First-principles data

Formula & Space group & Method & Reflectance at 450 nm [%] & Reflectance at 550 nm [%] & Reflectance at 633 nm [%] & Reflectance at 650 nm [%] \\
\hline
Pd5Sb2Te2 & C2/m & r²SCAN & 57 & 61 & 65 & 66 \\
ordered Ba2Sb0.5P0.5 & P4/mmm & r²SCAN+rVV10 & 32 & 26 & 24 & 24 \\
Mg2IrSn2 & C2/m & r²SCAN & 47 & 46 & 51 & 52 \\
Ni7V & Fm-3m & r²SCAN & 67 & 69 & 72 & 74 \\
Ca5Pt3 & I4/mcm & r²SCAN & 43 & 50 & 55 & 56 \\
Au3Cu12Ni & P4/mmm & r²SCAN & 57 & 66 & 71 & 71 \\
Cu2PdRhSc4 & R-3m & r²SCAN & 26 & 36 & 50 & 53 \\
Al3Nb12Zn & Pmmm & r²SCAN & 55 & 60 & 61 & 62 \\
Mo3V2 & R-3m & r²SCAN & 58 & 60 & 61 & 62 \\
Ga3Rh4Si & I4/mmm & r²SCAN & 46 & 47 & 49 & 50 \\
LiS5Y4 & I4/m & r²SCAN & 4 & 45 & 69 & 71 \\
Ni2Ti2Zn3 & R-3m & r²SCAN & 46 & 51 & 60 & 60 \\
AuCu5Y6 & Cmmm & r²SCAN & 33 & 37 & 51 & 56 \\
Bi4La3Y & Cmmm & r²SCAN+rVV10 & 40 & 39 & 38 & 38 \\
Ca2SrZn & P4mm & r²SCAN & 43 & 70 & 76 & 77 \\
NbNiPtRu & Pmmm & r²SCAN & 63 & 65 & 65 & 65 \\
Ni2PtZn3Zr3 & P-62m & r²SCAN & 54 & 59 & 55 & 54 \\
In3MgSn4 & P4/mmm & r²SCAN & 86 & 85 & 85 & 85 \\
Ni2SZr4 & C2/m & r²SCAN & 46 & 51 & 55 & 56 \\
Ca2Pd4CuAs3 & P-4m2 & r²SCAN & 47 & 51 & 51 & 50 \\
AuHfMoTi & P4mm & r²SCAN & 53 & 56 & 51 & 51 \\
Ga8Mg2Pd & P4/mmm & r²SCAN & 80 & 82 & 81 & 81 \\
N4YZr5 & C2/m & r²SCAN & 42 & 51 & 53 & 53 \\
Ba2Ge4Pd3Rh & P-4m2 & r²SCAN & 41 & 55 & 61 & 62 \\
LaY2Ni2B2N3 & I4/mmm & r²SCAN & 29 & 28 & 27 & 28 \\
Ga2NbNi9 & P4/mmm & r²SCAN & 60 & 63 & 65 & 67 \\
SSi3Zr5 & P6_3/mcm & r²SCAN & 47 & 49 & 49 & 49 \\
ScYZn3 & C2/m & r²SCAN & 54 & 60 & 63 & 63 \\
Al4NbSc & F-43m & r²SCAN & 55 & 58 & 59 & 59 \\
CaAg12 & I4/mmm & r²SCAN & 82 & 88 & 90 & 91 \\
AlBa & R-3m & r²SCAN+rVV10 & 42 & 45 & 47 & 46 \\
B33 HfNi & Cmcm & r²SCAN & 50 & 52 & 55 & 55 \\